Computed values

| Crystal | Theory | Remark | Optical constant n at 1550 nm |
|---|---|---|---|
| non-crystalline Te-Ge-Sb (34 at.% Ge and 31 at.% Sb, balance Te) | r²SCAN with HSE06's shift | a learned potential made the glass | 5.166 |
| non-crystalline Se-Ge-S (9 at.% Ge and 8 at.% S, balance Se) | r²SCAN with HSE06's shift | a learned potential made the glass | 2.473 |
| non-crystalline S-Se-Ge (19 at.% Se and 14 at.% Ge, balance S) | r²SCAN with HSE06's shift | a learned potential made the glass | 2.155 |
| non-crystalline As-Se-Te-Si (26 at.% Se, 18 at.% Te and 8 at.% Si, balance As) | r²SCAN with HSE06's shift | a learned potential made the glass | 3.276 |